Calculations on monoclinic InAlTeO₆ [P2] with r²SCAN yield a net magnetic moment per formula unit of 0.00 μB.